First-principles data

Compound; Space group; Case; Theory; Remark; Volume [Å³ per atom]
tetragonal Tb2Mg; I4/mmm; -; r2SCAN; -; 29.3
In0.75Bi0.25N; P63mc; random alloy; r2SCAN; The cell didn't keep the structure that is given, since its atoms moved up to 1.4 Å from their sites, so its values are those of a distorted form; 16.6
monoclinic Nd(IO3)3 (neodymium(III) iodate); P21/c; -; r2SCAN; -; 15.5
cubic SrZn7Sc16O32; P-43m; -; r2SCANh; -; 12.1